LaLuTe6 (#38) by PBE+D3(BJ) → unit-cell volume 473.2 Å³, number of atoms in the cell 16
MoRb3O4F (#160) by r²SCAN → volume of the unit cell (hexagonal axes) 557.0 Å³, number of atoms in the cell 27